Calculated properties

crystal; symmetry; system; method; remark; surface energy γ [J/m^2]
Ni9Ti2Zr(10-11) surface; #166; nonmagnetic calculation; r2SCAN meta-GGA; -; 2.54
Al2CoF9(10-10) surface; #164; -; r2SCAN meta-GGA; -; 0.62
Dy3Fe2Si3(041) surface; #63; -; r2SCAN meta-GGA; -; 1.30
ordered ZrGe0.75Si1.25(101) surface; #38; -; r2SCAN meta-GGA; -; 1.30
Gd2O2Se3V2(10-17) surface; #166; -; r2SCAN meta-GGA; -; 0.65
CrV(110) surface; #74; 9.4 Å thick film; r2SCAN meta-GGA; -; 3.39
As2BaHf(11-20) surface; #166; 6.0 Å thick film; PET-OMat-S (machine-learned potential); -; 0.75
Al3CoO6(10-14) surface; #148; nonmagnetic calculation; r2SCAN meta-GGA; -; 1.90
AsO6Sb3(12-32) surface; #166; -; r2SCAN+rVV10; -; 0.26
Zn(OH)2·H2O(001) surface; #1; -; r2SCAN meta-GGA; -; 0.36
Hf6NZn6(100) surface; #227; -; r2SCAN meta-GGA; -; 1.92
InBi (indium bismuthide); #187; (10-10) slab; GGA-PBEsol; -; 0.39
In3Pd2Sc3(10-10) surface; #189; 6.4 Å thick film; optB88-vdW; doubtful: it includes the strain energy of another functional's geometry; 1.50
1T-tin diselenide(01-13) surface; -; outermost layer Se, subsurface Sn; r2SCAN+rVV10; -; 0.32
AsB5P4(110) surface; #82; -; r2SCAN+rVV10; may be polar; 2.42
Co3Ni2Rh(11-20) surface; #156; 5.1 Å thick film; SevenNet-l3i5 (machine-learned potential); -; 2.30
Al2BeInN5Si(30-4) surface; #4; -; r2SCAN meta-GGA; -; 1.95
As2Ga2Ge(100) surface; #44; -; r2SCAN+rVV10; -; 0.96
Ag3Ba3Cd8(001) surface; #71; -; r2SCAN meta-GGA; -; 0.56
SeTe2Y3(100) surface; #139; 8.4 Å thick film; SevenNet-0 (machine-learned potential); -; 0.51
SrMg2NiF8; Cmmm; (010) surface, ending in F over F and SrMg2NiF4; r2SCAN+U; -; 0.51
AlLa2O6Rh(11-2) surface; #14; -; r2SCAN meta-GGA; -; 1.48
BeCr2Si3(11-21) surface; #151; -; r2SCAN meta-GGA; -; 2.01
Cs2WO4 (cesium tungstate); #62; (100) slab; r2SCAN+rVV10; -; 0.37